{"formula": "Mn2Pd8S", "sg": "P4/mmm", "xc": "r2SCAN", "E_f [eV per atom]": -0.36}
{"formula": "SrLaGaO4", "sg": "I4mm", "case": "Y on Sr's site", "xc": "HSE06", "remark": "further charges may be stable", "(0/+1) level relative to the valence band maximum [eV]": 4.77, "donor ionization energy (0/+1) [eV]": 0.01}
{"formula": "HgMg3Se4", "sg": "Pmn2_1", "xc": "r2SCAN+rVV10 and r2SCAN", "longitudinal piezoelectric e constant maximised over direction [C/m2]": 0.37, "largest longitudinal piezoelectric charge coefficient [pC/N]": 8.6, "maximum shear piezoelectric charge constant [pC/N]": 14.3, "magnitude of the piezoelectric charge constant under hydrostatic pressure [pC/N]": 0.5, "maximum g33 over all directions [mV m/N]": 99.1, "largest squared electromechanical coupling coefficient for thickness vibration [%]": 2.0}
{"formula": "RuBaF6", "sg": "P-1", "xc": "r2SCAN", "CBM effective mass [m0]": 7.00}